Calculated properties

1. Fm-3m LiH(100) on Fd-3m Si(111), fit 2: r2SCAN+rVV10 with HSE06 band edges band offset VBM(LiH) − VBM(Si) -1.02 eV, band offset CBM(LiH) − CBM(Si) 1.83 eV
2. P3221 SiO2(01-11) on P42/mcm AgTaF6(102): r2SCAN+rVV10 with HSE06 band edges band offset VBM(SiO2) − VBM(AgTaF6) -1.78 eV, band offset CBM(SiO2) − CBM(AgTaF6) 0.88 eV
3. F-43m CdTe(100)/Pnma Ca2Ge(100) junction: r2SCAN+rVV10 with HSE06 band edges band offset VBM(CdTe) − VBM(Ca2Ge) -0.961 eV, band offset CBM(CdTe) − CBM(Ca2Ge) -0.365 eV
4. Fm-3m CrN(100) on I41/amd HfSiO4(110): r2SCAN+rVV10 with HSE06 band edges band offset VBM(CrN) − VBM(HfSiO4) 3.20 eV, band offset CBM(CrN) − CBM(HfSiO4) -2.47 eV
5. I-42d ZnSnP2(100)/F-43m CuBr(100) junction, lattice match 2: HSE06 (remark: not checked against measurements) band offset VBM(ZnSnP2) − VBM(CuBr) 0.62 eV, band offset CBM(ZnSnP2) − CBM(CuBr) 0.17 eV
6. Ibam Ba2ZnSb2(010) on I4/mmm CsAuCl3(112): r2SCAN+rVV10 with HSE06 band edges band offset VBM(Ba2ZnSb2) − VBM(CsAuCl3) 0.53 eV, band offset CBM(Ba2ZnSb2) − CBM(CsAuCl3) 0.31 eV
7. P-6m2 GaSe(0001)/P-3m1 SnS2(0001) junction: r2SCAN+rVV10 with HSE06 band edges band offset VBM(GaSe) − VBM(SnS2) 1.88 eV, band offset CBM(GaSe) − CBM(SnS2) 1.38 eV
8. F-43m InP(110)/P-4m2 AlGaAs2(100) [zincblende (110)] junction, lattice match 3: r2SCAN+rVV10 (remark: this method missed its lab check) band offset VBM(InP) − VBM(AlGaAs2) -0.10 eV, band offset CBM(InP) − CBM(AlGaAs2) -0.42 eV